Computed values

At the r²SCAN+D3 level, amorphous germanium-antimony-selenium (10 at.% Ge, 22 at.% Sb and 68 at.% Se) (remark: a learned potential made the glass) shows a formation energy of -0.145 eV/atom. At the r²SCAN level, amorphous La-Si-O (cation ratio La:Si = 64:36) (remark: a learned potential made the glass) shows a formation energy of -3.474 eV/atom. According to r²SCAN+D3, amorphous germanium-selenium (27 at.% Ge and 73 at.% Se) (remark: a learned potential made the glass) has a formation energy of -0.143 eV/atom. At the r²SCAN level, amorphous Al57Si43 oxynitride with 39% N (remark: a learned potential made the glass) shows a formation energy of -2.235 eV/atom.